DFT-LDA gives TeAsBr (P63mc) a wavenumber of the lowest-lying optical phonon at the Brillouin zone centre (negative if imaginary) of 26.80 cm-1.

HSE gives BiRb<sub>2</sub>Cs (Fm-3m, No. 225) a wavenumber of the lowest-lying optical phonon at the Brillouin zone centre (negative if imaginary) of 36.23 cm-1.

r²SCAN predicts that Zn<sub>2</sub>SnRb<sub>2</sub>Te<sub>4</sub> (C2/m, No. 12) has a wavenumber of the lowest-lying optical phonon at the Brillouin zone centre (negative if imaginary) of 41.12 cm-1.

r²SCAN predicts that NiFeHf<sub>4</sub> (P4/mmm, No. 123) (at the lattice parameters of Ti<sub>4</sub>FeNi) has a wavenumber of the lowest-lying optical phonon at the Brillouin zone centre (negative if imaginary) of 69.04 cm-1.

PET-MAD-S 1.6 (machine-learned potential) gives WMoTa<sub>10</sub> (C2/m, No. 12) (+1.5% (001) biaxial strain) a wavenumber of the lowest-lying optical phonon at the Brillouin zone centre (negative if imaginary) of 72.22 cm-1.

GGA-PBEsol predicts that Ga<sub>4</sub>NP<sub>2</sub>As (Cm, No. 8) has a wavenumber of the lowest-lying optical phonon at the Brillouin zone centre (negative if imaginary) of 70.03 cm-1.

PET-OMat-S (machine-learned potential) predicts that BiZr<sub>2</sub>Sc<sub>2</sub>Sb (I4mm, No. 107) has a wavenumber of the lowest-lying optical phonon at the Brillouin zone centre (negative if imaginary) of 71.60 cm-1.

r²SCAN predicts that Ga<sub>2</sub>Cs<sub>2</sub>As<sub>2</sub>O (C2/m, No. 12) (+4.5% shear deformation between [100] and [010]) has a wavenumber of the lowest-lying optical phonon at the Brillouin zone centre (negative if imaginary) of 48.88 cm-1.

GGA-PBEsol gives TiHfZnMgN<sub>4</sub> (P2/m, No. 10) a wavenumber of the lowest-lying optical phonon at the Brillouin zone centre (negative if imaginary) of -190.6 cm-1.

HSE gives GaMoNbSc (P4mm, No. 99) (-0.5% (110) biaxial strain) a wavenumber of the lowest-lying optical phonon at the Brillouin zone centre (negative if imaginary) of 92.63 cm-1.

r²SCAN gives AgNi<sub>7</sub> (Fm-3m, No. 225) (at the lattice parameters of Pd<sub>7</sub>Ag) a wavenumber of the lowest-lying optical phonon at the Brillouin zone centre (negative if imaginary) of 32.14 cm-1.

GGA-PBEsol gives MnSrF<sub>6</sub> (R-3m, No. 166) a wavenumber of the lowest-lying optical phonon at the Brillouin zone centre (negative if imaginary) of -29.72 cm-1.

GGA-PBEsol gives PbSnSSe (P2/m) (-0.8% biaxial strain in the (010) plane) a wavenumber of the lowest-lying optical phonon at the Brillouin zone centre (negative if imaginary) of -39.23 cm-1.

GGA-PBEsol gives B20 AlPt (+0.8% (111) biaxial strain) a wavenumber of the lowest-lying optical phonon at the Brillouin zone centre (negative if imaginary) of 95.85 cm-1.

PET-OMat-S (machine-learned potential) gives Fe<sub>2</sub>Mn (Cmcm, No. 63) (-1.2% (100) biaxial strain) a wavenumber of the lowest-lying optical phonon at the Brillouin zone centre (negative if imaginary) of 162.7 cm-1.

GGA-PBEsol gives TiTaGe<sub>2</sub>Si<sub>2</sub> (C2/m, No. 12) a wavenumber of the lowest-lying optical phonon at the Brillouin zone centre (negative if imaginary) of 133.9 cm-1, a total EPC strength λ of 0.407 and an electron mean free path (EMFP) at 300 K of 6.871 nm.

GGA-PBEsol gives LaGeNO<sub>2</sub> (Imma, No. 74) a wavenumber of the lowest-lying optical phonon at the Brillouin zone centre (negative if imaginary) of 85.51 cm-1.

HSE06+D3 gives Au<sub>2</sub>N<sub>2</sub>C<sub>2</sub>SO (Pm, No. 6) (+3% biaxial (001) strain at constant perpendicular cell length) a wavenumber of the lowest-lying optical phonon at the Brillouin zone centre (negative if imaginary) of 33.46 cm-1.

r2SCAN+D3(BJ) predicts that Cu2VTeS3 (Cm) has a wavenumber of the lowest-lying optical phonon at the Brillouin zone centre (negative if imaginary) of 77.49 cm-1.

r²SCAN predicts that Zn<sub>3</sub>Cd<sub>2</sub>SSe<sub>4</sub> (R3m, No. 160) (-3% (11-20) biaxial strain) has a wavenumber of the lowest-lying optical phonon at the Brillouin zone centre (negative if imaginary) of 25.41 cm-1.

r²SCAN gives Mo<sub>4</sub>V (R-3m, No. 166) a wavenumber of the lowest-lying optical phonon at the Brillouin zone centre (negative if imaginary) of 212.8 cm-1.

PBEsol+SOC predicts that rock-salt indium(II) selenide (+2.25% biaxial (001) strain at constant perpendicular cell length) has a wavenumber of the lowest-lying optical phonon at the Brillouin zone centre (negative if imaginary) of 71.58 cm-1.

r²SCAN predicts that Ba2Ag5LaSe5S (Cm) (+1% biaxial strain in the (010) plane, other dimensions held) has a wavenumber of the lowest-lying optical phonon at the Brillouin zone centre (negative if imaginary) of 31.69 cm-1, an average ε<sub>∞</sub> of 6.880 and a long-wavelength refractive index n<sub>∞</sub> averaged over polarisation directions of 2.623.

SevenNet-0 (machine-learned potential) predicts that NiRu<sub>2</sub>Y<sub>3</sub> (P4/mmm, No. 123) has a wavenumber of the lowest-lying optical phonon at the Brillouin zone centre (negative if imaginary) of 56.45 cm-1.

HSE gives monoclinic wolframite-type cupric tungstate (P2/c, No. 13) (+1% (010) biaxial strain) (remark: not the ground state) a wavenumber of the lowest-lying optical phonon at the Brillouin zone centre (negative if imaginary) of 85.42 cm-1.

r²SCAN predicts that Ra<sub>2</sub>AsI (R-3m, No. 166) (under uniaxial strain of -1% in the [11-20] direction) has a wavenumber of the lowest-lying optical phonon at the Brillouin zone centre (negative if imaginary) of 49.33 cm-1, an average ε<sub>∞</sub> of 5.315 and a long-wavelength refractive index n<sub>∞</sub> averaged over polarisation directions of 2.305.

SevenNet-l3i5 (machine-learned potential) predicts that U<sub>3</sub>Si<sub>2</sub>C<sub>2</sub> (I4/mmm, No. 139) has a wavenumber of the lowest-lying optical phonon at the Brillouin zone centre (negative if imaginary) of 84.88 cm-1.

DFT-LDA predicts that AlInSb<sub>2</sub> (R3m, No. 160) has a wavenumber of the lowest-lying optical phonon at the Brillouin zone centre (negative if imaginary) of 30.14 cm-1.

MACE-MPA-0 (machine-learned potential) predicts that BiTa<sub>2</sub>Cs<sub>3</sub>O<sub>9</sub> (P-3m1, No. 164) has a wavenumber of the lowest-lying optical phonon at the Brillouin zone centre (negative if imaginary) of -61.27 cm-1.

GGA-PBEsol predicts that SrAl2O4 (P21/m) has a wavenumber of the lowest-lying optical phonon at the Brillouin zone centre (negative if imaginary) of 121.2 cm-1, an average ε<sub>∞</sub> of 3.352 and a long-wavelength refractive index n<sub>∞</sub> averaged over polarisation directions of 1.831. Experimentally, SrAl2O4 (P21) has a refractive index of 1.649 (at 589 nm, least principal value).

rVV10 predicts that NbHf<sub>2</sub>Se<sub>2</sub>Te<sub>4</sub> (P3m1, No. 156) has a wavenumber of the lowest-lying optical phonon at the Brillouin zone centre (negative if imaginary) of 18.47 cm-1.

r²SCAN predicts that CaZnGa2Al (I-4m2) (-1.5% biaxial strain in the (001) plane) has a wavenumber of the lowest-lying optical phonon at the Brillouin zone centre (negative if imaginary) of 97.01 cm-1.